{"compound": "Ir₂Nb₅Zr", "space_group": "No. 115", "method": "GGA-PBEsol", "volume of the unit cell [Å³]": 136.3, "number of atoms in the cell": 8, "volume per atom [Å³]": 17.04}
{"compound": "Al₂SiGeTe₆", "space_group": "No. 8", "method": "optB86b-vdW", "volume of the unit cell (20 atoms) [Å³]": 591.4}
{"compound": "Ni2PtO4", "space_group": "Cmmm", "method": "r²SCAN", "volume of the unit cell (Z = 2) [Å³]": 150.8, "volume per atom [Å³]": 10.77}
{"compound": "SnAg₄Sb", "space_group": "No. 99", "method": "OFR2", "volume of the unit cell [Å³]": 120.9, "number of formula units Z": 1}
{"compound": "CaPdAs", "space_group": "P-6m2", "method": "HSE", "volume of the unit cell [Å³]": 64.58, "number of formula units Z": 1, "volume per atom [Å³]": 21.53}
{"compound": "Ba2AuAlSi2", "space_group": "P-6m2", "method": "r²SCAN", "volume of the unit cell (6 atoms) [Å³]": 166.1}
{"compound": "Ir₂GeSi", "space_group": "No. 14", "method": "r²SCAN", "volume of the unit cell [Å³]": 237.6, "number of formula units Z": 4, "volume per atom [Å³]": 14.85}
{"compound": "Sc₂SbS", "space_group": "No. 187", "method": "optPBE-vdW", "volume of the unit cell [Å³]": 89.01, "number of atoms in the cell": 4}
{"compound": "Ru3B4", "space_group": "R-3m", "method": "r²SCAN", "volume of the unit cell (hexagonal axes) [Å³]": 200.8, "number of formula units Z": 3}
{"compound": "TaKTe₃", "space_group": "No. 194", "method": "r²SCAN+rVV10", "volume of the unit cell [Å³]": 332.5, "number of formula units Z": 2}
{"compound": "HgB₂TiO₆", "space_group": "No. 148", "method": "GGA-PBEsol", "volume of the unit cell (hexagonal axes) [Å³]": 311.7, "number of formula units Z": 3, "volume per atom [Å³]": 10.39}
{"compound": "Heusler GaTiNi₂", "method": "MS2", "volume of the unit cell [Å³]": 197.1, "number of formula units Z": 4, "volume per atom [Å³]": 12.32}
{"compound": "chalcopyrite MgSiN₂", "space_group": "No. 122", "method": "revPBE", "volume of the unit cell [Å³]": 176.7, "number of atoms in the cell": 16, "volume per atom [Å³]": 11.04}
{"compound": "half-Heusler TiNiSn", "space_group": "F-43m", "method": "GGA-PBEsol", "volume of the unit cell (Z = 4) [Å³]": 202.1}
{"compound": "Sn₄GeTe₄Se", "space_group": "No. 160", "method": "r²SCAN", "volume of the unit cell (hexagonal axes) [Å³]": 927.0, "number of atoms in the cell": 30}
{"compound": "Hg₆SeSTe₄", "space_group": "No. 8", "method": "PET-MAD-S 1.6 (machine-learned potential)", "volume of the unit cell (Z = 2) [Å³]": 787.8}
{"compound": "Tl₂Na", "space_group": "No. 191", "method": "r²SCAN", "volume of the unit cell [Å³]": 85.32, "number of atoms in the cell": 3}
{"compound": "Sn₂Cd₃Ni₆", "space_group": "No. 12", "method": "r²SCAN", "volume of the unit cell [Å³]": 689.9, "number of formula units Z": 4}
{"compound": "NaLaNiWO6", "space_group": "P21/m", "method": "r²SCAN+U", "volume of the unit cell [Å³]": 238.4, "number of formula units Z": 2}
{"compound": "PdAuBi2", "space_group": "P-3m1", "method": "r²SCAN", "volume of the unit cell [Å³]": 96.72, "number of atoms in the cell": 4, "volume per atom [Å³]": 24.18}
{"compound": "MgB2C2", "space_group": "Pnnm", "method": "GGA-PBE", "volume of the unit cell [Å³]": 95.08, "number of formula units Z": 2}
{"compound": "In₂CdF₄", "space_group": "No. 139", "method": "r²SCAN+rVV10", "volume of the unit cell [Å³]": 226.5, "number of formula units Z": 2}
{"compound": "K₂SrS₂O₈", "space_group": "No. 166", "method": "r²SCAN", "volume of the unit cell (hexagonal axes, Z = 3) [Å³]": 536.2}
{"compound": "ZrK₂As₂Se₆", "space_group": "No. 147", "method": "r²SCAN+rVV10", "volume of the unit cell (Z = 1) [Å³]": 315.0, "volume per atom [Å³]": 28.64}